With r2SCAN shifted to the HSE06 gap, we obtain for chalcopyrite NaPN2 (#122) a photon energy at which the direct absorption coefficient reaches 1 μm⁻¹ of 6.35 eV, a calculated absorption onset relative to the band gap of 0.19 eV, a photon energy at which the direct absorption coefficient reaches 10 μm⁻¹ of 6.82 eV, an α_direct at λ = 589 nm of 0.00 per μm and an ideal solar cell efficiency η (thickness L = 0.5 μm, direct absorption) of 0.0 %.

Calculations on C13H10Br2FNO (P-1) with r2SCAN+rVV10 shifted to the HSE06 gap yield a photon energy at which the direct absorption coefficient reaches 1 μm⁻¹ of 3.32 eV, a calculated absorption onset relative to the band gap of 0.07 eV, a photon energy at which the direct absorption coefficient reaches 10 μm⁻¹ of 3.40 eV, an α_direct at λ = 589 nm of 0.00 per μm and an ideal solar cell efficiency η (thickness L = 0.5 μm, direct absorption) of 2.1 %.